{"formula": "a-Sb-Te-Sn (36 at.% Te and 12 at.% Sn, balance Sb)", "xc": "r2SCAN+rVV10", "remark": "a learned potential made the glass; this method failed its lab check; its conductivities tend to be low", "AF thermal conductivity at room temperature [W/(m·K)]": 0.185, "heat diffusivity at room temperature [mm²/s]": 0.153}
{"formula": "amorphous silicon lanthanum magnesium potassium oxide (Si₀.₅₆La₀.₃Mg₀.₀₈K₀.₀₆O₁.₆₈)", "xc": "r2SCAN+rVV10", "remark": "a learned potential made the glass; this method failed its lab check; its conductivities tend to be low", "AF thermal conductivity at room temperature [W/(m·K)]": 0.629, "heat diffusivity at room temperature [mm²/s]": 0.322}
{"formula": "a-SiMgON (28.3 at.% Si, 12.1 at.% Mg, 41.1 at.% O and 18.5 at.% N)", "xc": "r2SCAN+rVV10", "remark": "a learned potential made the glass; this method failed its lab check; its conductivities tend to be low", "AF thermal conductivity at room temperature [W/(m·K)]": 1.11, "heat diffusivity at room temperature [mm²/s]": 0.523}
{"formula": "amorphous Sn79In21 oxide", "xc": "r2SCAN+rVV10", "remark": "a learned potential made the glass; this method failed its lab check; its conductivities tend to be low", "AF thermal conductivity at room temperature [W/(m·K)]": 0.812, "heat diffusivity at room temperature [mm²/s]": 0.329}